{"compound": "rhombohedral GeIn2MnO6", "space_group": "R3", "method": "r2SCAN+U", "volume [Å³ per atom]": 11.5}
{"compound": "Ta4GaAl", "space_group": "P4/mcc", "method": "r²SCAN", "bulk elastic modulus [GPa]": 197}
{"compound": "In2VSe4", "space_group": "P-3m1", "method": "r2SCAN+rVV10", "max. atomic moment [Bohr magnetons]": 2.49, "magnetic polarization J [T]": 0.00, "energy by which FM order is favored over the best competing order [meV per magnetic atom]": -1}
{"compound": "Al4(P2S6)3", "space_group": "C2", "system": "Cl on S's site, site 4c at 0.08 0.02 0.76, in the growth that favours it most", "method": "r2SCAN+rVV10 with HSE06 band edges", "remark": "further charges may be stable", "defect formation energy with E_F halfway between the VBM and CBM [eV]": 1.27}
{"compound": "rhombohedral ordered Mg0.6Zn0.4S0.6Se0.4", "space_group": "R3m", "system": "uniaxial strain ∥ [1-100]: -1.5%", "method": "GGA-PBEsol", "cell length a [Å]": 3.958, "c-axis length [Å]": 49.02, "crystal density [g cm⁻³]": 3.393, "mean distance to the closest neighbouring atom [Å]": 2.389, "minimum distance from Mg to its nearest neighbors [Å]": 2.429, "longest center-to-vertex distance in the Mg coordination polyhedron [Å]": 2.579}
{"compound": "monoclinic Ba2Ce3O8", "space_group": "C2/m", "method": "r²SCAN", "m_h* (∥ b) [m_e]": 5.5, "effective mass of holes at an angle of 10° to [10−1] [m_e]": 6.3, "hole effective mass at 30° from the c* axis [m_e]": 10}
{"compound": "orthorhombic Ag2SiO3 (silver metasilicate)", "space_group": "P212121", "method": "r2SCAN+rVV10", "theoretical bandgap [eV]": 0.98}
{"compound": "rhombohedral ordered HgS0.4Se0.6", "space_group": "R3m", "method": "r²SCAN", "softest optical mode frequency at q = 0 (negative if unstable) [cm^-1]": 16.20}
{"compound": "trigonal F6LiMgY", "space_group": "P312", "method": "r²SCAN", "crystal density [g cm⁻³]": 3.61, "ΔE vs. competing phases [meV/atom]": 40, "cohesive energy per atom [eV per atom]": 5.35}
{"compound": "La2AuGe3", "space_group": "C2/m", "method": "r²SCAN", "absorptive part ε_2 of the interband dielectric function averaged from 800 to 2500 nm": 22}
{"compound": "tetragonal Co4Mn3Si", "space_group": "I4/mmm", "method": "r²SCAN", "elastic constant C11 [GPa]": 410, "elastic constant C12 [GPa]": 86.5, "elastic constant C13 [GPa]": 164, "elastic constant C33 [GPa]": 328, "elastic constant C44 [GPa]": 169, "elastic constant C66 [GPa]": 86.4}
{"compound": "cubic TiC(100)/orthorhombic SiSe2(010) stack", "method": "r2SCAN+rVV10", "remark": "this method failed a lab check: work of separation", "separation work [J/m²]": 0.37}
{"compound": "Cu3Ti-type Cu3Sn", "method": "r²SCAN", "square root of the per-axis mean-square displacement (MSD) of Cu at 298 K [Å]": 0.103, "square root of the per-axis mean-square displacement (MSD) of Sn at 298 K [Å]": 0.085}
{"compound": "monoclinic B2GeMgO6", "space_group": "C2/c", "method": "HSE", "theoretical minimum direct energy gap [eV]": 6.24, "theoretical E_gap with SO coupling [eV]": 5.71}
{"compound": "Cs4CdP2", "space_group": "R-3m", "method": "r2SCAN+rVV10", "density-of-states mass of conduction electrons [m_e]": 0.31, "effective density of states for electrons at T = 300 K [cm^-3]": 4.3e+18, "splitting between the lowest and second-lowest conduction bands [eV]": 1.06, "hole effective mass [m_e]": 1.6, "DOS effective mass m*_DOS (holes) [m_e]": 3.0, "effective valence band density of states (300 K) [cm^-3]": 1.3e+20}
{"compound": "orthorhombic Cu2Ga3La2", "space_group": "Cmcm", "method": "r²SCAN", "color coordinate L*": 77, "a* (CIELAB colour)": 0.00, "CIELAB yellow-blue coordinate b*": 0.00, "colour coordinate C* (CIELAB)": 0.00}